Calculated properties

## tetragonal NbAg4Zn5 in P4/mmm, no. 123
DFT (r2SCAN) results
electric field gradient (EFG) V_zz at niobium nuclei: 6.08 ×10²¹ V/m²
(V_xx − V_yy)/V_zz at the Nb site: 0.00
absolute value of eQV_zz/h at the niobium nucleus: 47.0 MHz
frequency of the uppermost Nb NQR line: 7.84 MHz

## BeMgZn2S4 in P-42m, -1% biaxial strain in the (100) plane
DFT (PBEsol) results
lowest q = 0 optical phonon frequency ν_opt (minus sign if imaginary): 89.49 cm-1
orientationally averaged electronic relative permittivity ε_r,∞: 5.434
n_avg (long-wavelength limit, mean over directions): 2.331

## orthorhombic TiCuAl in Imma, no. 74
MACE-MPA-0 (machine-learned potential) results
remark: without LO-TO splitting
maximum zone-center phonon frequency (no LO-TO splitting): 425 cm-1

## triclinic C10H10HgI2N4 in P-1, no. 2
r²SCAN+rVV10 results
energy above the hull (EAH): 260 meV per atom
cohesive energy per atom: 4.57 eV per atom
crystallographic density D_x: 3.05 g cm⁻³
heat of formation with spin-orbit effects included: -0.004 eV per atom

## orthorhombic Sr3In8Ge3 in Immm, no. 71
DFT (r2SCAN) results
enthalpy of formation: -0.32 eV per atom

## orthorhombic Ti3Pt2CuInSn2(021) surface in Imm2, no. 44
DFT (r2SCAN) results
remark: may be polar
specific surface energy: 1.80 J/m2

## VSbO4 in P21/c, at 300 K
DFT (r2SCAN) results
heat-carrier mean free path (median): 79 nm
median v_g (heat carriers): 4.1 km/s
κ-weighted median phonon relaxation time: 17 ps

## orthorhombic Ba3MgGe2 in Ibam, no. 72
DFT (r2SCAN) results
centroid of the phonon DOS: 105 cm-1
θ_D (from mean phonon frequency): 201 K
max. phononic bandgap width: 19 cm-1
ZPE: 19.5 meV per atom
constant-volume specific heat (Cv, 298 K): 0.251 J/(g K)